First-principles data

Cu2 Sc2 Si3 (Cmcm) by r²SCAN => shear modulus of elasticity 84.5 GPa, elastic modulus (E) 207 GPa, Poisson's ratio σ 0.22, calculated density 4.66 g/cm³, B 125 GPa, A^U 0.09
Eu1 H4 O8 P2 (P1) by r2SCAN+rVV10 => net magnetization 0.47 Bohr magnetons per atom
Cl8 Fe2 Tl3 (P1̄) by r2SCAN+U+rVV10 => abs(m_spin) on Fe (SOC) 3.71 μB, net spin moment with SOC 9.00 μB per formula unit
O10 Si4 Sn1 Zn1 (P4/ncc) by r2SCAN shifted to the HSE06 gap => static refractive index n(0) 1.75, electronic dielectric constant 3.06, n at 589 nm 1.79, birefringence in the long-wavelength limit 0.059, double refraction for 589 nm light 0.057, V-number 29